Calculated properties

compound  symmetry  functional  remark  result
CaTiO3  Amm2  AM05  -  volume of the conventional unit cell (10 atoms) 115.0 Å³
Ba2CdTeO6  Fm-3m  HSE  -  volume of the conventional unit cell (40 atoms) 584.4 Å³
AlSb  Cmcm  r²SCAN  doubtful: it relaxed to a cell whose proportions differ from the given one's by over 8%  volume of the conventional unit cell 199.6 Å³; number of formula units Z 4; volume per atom 24.95 Å³
Zr12ScAl5N6  P-62m  PET-OMat-S (machine-learned potential)  -  volume of the conventional unit cell (24 atoms) 404.1 Å³; volume per atom 16.84 Å³
bixbyite In2O3  Ia-3  r2SCAN, at 300 K with vibrations  -  volume of the conventional unit cell 1058 Å³; number of atoms in the cell 80
AgMnO3  Im-3  r2SCAN+U  -  volume of the conventional unit cell 414.0 Å³; number of formula units Z 8; volume per atom 10.35 Å³
PbBrF  Pnma  revTPSS  -  volume of the conventional unit cell (12 atoms) 280.8 Å³; volume per atom 23.40 Å³
ScNiZn3Bi4  P3  r2SCAN+rVV10  -  volume of the conventional unit cell (72 atoms) 1671 Å³
Li3AuO  Pm-3m  GGA-PBEsol  -  volume of the conventional unit cell (Z = 1) 59.54 Å³
InAl2N3  Imm2  r²SCAN  -  volume of the conventional unit cell (Z = 2) 142.9 Å³
4H-Ge  -  GFN1-xTB (tight binding)  -  volume of the conventional unit cell (8 atoms) 195.0 Å³
L12 MnNi3  Pm-3m  HSE12s  -  volume of the conventional unit cell (Z = 1) 48.22 Å³; volume per atom 12.06 Å³
Ru3O  P-31c  PET-OMAD-S (machine-learned potential)  -  volume of the conventional unit cell (Z = 4) 193.7 Å³
PbSnF6  R-3  GGA-PBEsol  -  volume of the conventional unit cell (hexagonal axes, 24 atoms) 324.5 Å³
FeAlH6  R-3  BEEF-vdW  -  volume of the conventional unit cell (hexagonal axes, 24 atoms) 185.9 Å³
Co2Ni3Si10  R-3m  SevenNet-l3i5 (machine-learned potential)  -  volume of the conventional unit cell (hexagonal axes, 45 atoms) 590.1 Å³; volume per atom 13.11 Å³
HfAu2Al  P63/mmc  PET-OMat-S (machine-learned potential)  -  volume of the conventional unit cell (Z = 2) 148.1 Å³
W5MnC6  P-62m  r²SCAN  -  volume of the conventional unit cell (12 atoms) 120.8 Å³; volume per atom 10.07 Å³
CaCdO2  I41/amd  HSE  -  volume of the conventional unit cell (Z = 4) 213.8 Å³; volume per atom 13.36 Å³
Na2Li2NpO5  Cm  GGA-PBEsol  -  volume of the conventional unit cell 231.2 Å³; number of formula units Z 2; volume per atom 11.56 Å³
Li2AgPb  Fm-3m  r²SCAN  -  volume of the conventional unit cell 288.0 Å³; number of formula units Z 4
SrHf2Ta2N5  R-3m  r²SCAN  -  volume of the conventional unit cell (hexagonal axes) 363.9 Å³; number of atoms in the cell 30
Li3CeP2  P-3m1  r²SCAN  -  volume of the conventional unit cell 104.5 Å³; number of atoms in the cell 6
Ba6Al4(B6O13)(B6O14)(BO3)2  P-1  revPBE+D3  -  volume of the conventional unit cell (Z = 2) 1447 Å³
Pb2SnTi3O9  Cmmm  LDA  -  volume of the conventional unit cell (Z = 2) 353.0 Å³
Hf3PtS6Se2  C2/m  r2SCAN+rVV10  -  volume of the conventional unit cell 528.1 Å³; number of formula units Z 2
Pb5S3SeTe  R3m  r²SCAN  -  volume of the conventional unit cell (hexagonal axes) 861.9 Å³; number of formula units Z 3; volume per atom 28.73 Å³
Sc2Al  P63/mmc  r2SCAN+rVV10  -  volume of the conventional unit cell (6 atoms) 126.8 Å³
Lu6P2SbAs3  Cm  r²SCAN  -  volume of the conventional unit cell (24 atoms) 552.5 Å³
Ag3AuO2  R-3m  r²SCAN  -  volume of the conventional unit cell (hexagonal axes) 319.8 Å³; number of atoms in the cell 18
gamma'-MoC  -  vdW-DF3-opt2  -  volume of the conventional unit cell 83.28 Å³; number of atoms in the cell 8; volume per atom 10.41 Å³
Mg4STe3  Cm  PBEsol+D3(BJ)  -  volume of the conventional unit cell 467.3 Å³; number of formula units Z 2